Calculated properties

crystal	space group	system	method	remark	result
Pb3Sn2SeTe4	I4mm	+1.2% uniaxial strain along [100]	PBEsol	-	total energy per atom referenced to zero strain 0.599 meV/atom; axial stress under uniaxial loading (tensile positive) 0.530 GPa
CoFePaO6	P42nm	-	r2SCAN+U	-	on-site magnetic moment m_Co 1.35 Bohr magnetons; on-site magnetic moment m_Fe 3.94 Bohr magnetons
AgHg2InS4	Cm	-	r2SCAN + SOC	The undoped crystal's own electrons and holes change the coefficient by 10 μV/K or more up to 10¹⁹ per cm³ at 300 K, up to 10²⁰ at 600 K and up to 10²⁰ at 900 K, and the second set's often at heavier doping and lower temperature too. Those values, of which some even have their sign reversed, hang on the gap, and on giving electrons and holes the same relaxation time. r2SCAN usually makes a gap too narrow. HSE06 gives these bands a gap of 0.68 eV	intrinsic thermopower along the third most conductive direction at 300 K -156 μV K⁻¹; intrinsic thermopower along the third most conductive direction at 600 K -132 μV K⁻¹; intrinsic thermopower along the third most conductive direction at 900 K -128 μV K⁻¹
W2P3	P-6m2	-	r2SCAN	-	lowest optical-branch frequency at the BZ center (negative for an imaginary mode) 114.1 1/cm
Sn2P	Cmcm	-	r2SCAN	-	volume-specific absorption cross-section σ_abs/V of a small sphere in H₂O (400–700 nm) 7.7 μm²/μm³; volume-specific absorption cross-section σ_abs/V of a small sphere in H₂O (700–1350 nm) 2.3 μm²/μm³
Ag2Au6In	C2/m	-	r2SCAN	-	stiffness coefficient c11 165 GPa; stiffness coefficient c12 121 GPa; stiffness coefficient c13 107 GPa; stiffness coefficient c22 149 GPa; stiffness coefficient c23 115 GPa; stiffness coefficient c33 167 GPa
Zr4CuSi4	C2/m	(112) surface, ending in Si over ZrSi	r2SCAN	-	specific surface energy 1.81 J/m²
ScCoGe	P-62m	-	r2SCAN	-	lowest optical-branch frequency at the BZ center (negative for an imaginary mode) 86.77 1/cm
Ru3Sn7	Im-3m	-	r2SCAN	-	direction-averaged coefficient of linear thermal expansion (CLTE) at 300 K 10.0 ×10⁻⁶ K⁻¹; average linear thermal expansion coefficient between 300 and 1000 K 10.3 ×10⁻⁶ K⁻¹; fully quasi-harmonic thermal expansion coefficient at 300 K 10.6 ×10⁻⁶ K⁻¹; Gruneisen constant at 300 K 1.83; thermal pressure coefficient at 300 K 3.5 MPa/K; zero-point volume expansion 0.31 % of volume
CaY3CO3	Pm-3m	-	r2SCAN	-	minimum plasma energy over polarizations 4.02 eV; intermediate-to-maximum principal plasma frequency ratio 1; solar absorptance of a flat surface 59 %; visible light transmittance of a film 200 nm thick 1 %; −Re(ε)/Im(ε) at a wavelength of 555 nm 0.00; optical reflectance for 555 nm light 20 %
Sc4CoPd2Zn	R-3m	-	MACE-MPA-0 (machine-learned potential)	-	V/N 17.6 Å³/atom
CsTa3O6(SeO3)2	P-3m1	interstitial H	DD-RSH-CAM	-	ε(1+/1−) − E_v 5.03 eV; E_c − ε(1+/1−) 0.75 eV
NaSn2(PO4)3	R-3c	Mg on the Na site	r2SCAN with HSE06 band edges	-	zero-phonon line for hole capture in charge state -1 3.56 eV; reorganisation energy λ for hole capture by a centre of charge -1 1.62 eV; ⟨ħω⟩ (h⁺ capture, initial q = -1) 62 meV; classical hole capture barrier (q = -1) 0.58 eV; E_em (radiative h⁺ capture, initial charge -1) 1.94 eV; spectral width of the emission at T = 300 K (h⁺ capture, initial q = -1) 0.82 eV
Sr3SnBi4	Pmn21	-	r2SCAN+rVV10	-	n(Bi 6p) per atom summed over filled states 3.9; centroid of the occupied Bi 6p PDOS (E_F = 0) -2.01 eV
Fe6Ni5Pt	Cmmm	-	r2SCAN	-	on-site magnetic moment m_Pt 0.35 Bohr magnetons
GeAs4Se8	F-43m	electron transport	r2SCAN + SOC	The undoped crystal's own electrons and holes change the coefficient by 10 μV/K or more up to 10¹⁸ per cm³ at 600 K and up to 10¹⁹ at 900 K, and the second set's often at heavier doping and lower temperature too. Those values hang on the gap, and on giving electrons and holes the same relaxation time. r2SCAN usually makes a gap too narrow. HSE06 gives these bands a gap of 0.85 eV	300 K Seebeck coefficient when doped to 1e+18 carriers per cubic centimeter -410 μV K⁻¹; 300 K Seebeck coefficient when doped to 1e+19 carriers per cubic centimeter -220 μV K⁻¹; 300 K Seebeck coefficient when doped to 1e+20 carriers per cubic centimeter -80 μV K⁻¹; 300 K Seebeck coefficient when doped to 1e+21 carriers per cubic centimeter -19 μV K⁻¹